First-principles data

Within Meep, on r2SCAN+rVV10, LaIr3 (R-3m) is found to have a contrast for dense lines and spaces on the mask of 93.3 % and a mask's best-focus shift between two pitches of 8.5 nm. Within Meep, on r2SCAN, LaAsO (C2/m) is found to have a contrast for dense lines and spaces on the mask of 98.3 % and a mask's best-focus shift between two pitches of 6.1 nm. Within Meep, on r2SCAN, WFeB (Pnma) is found to have a contrast for dense lines and spaces on the mask of 94.5 % and a mask's best-focus shift between two pitches of 5.9 nm.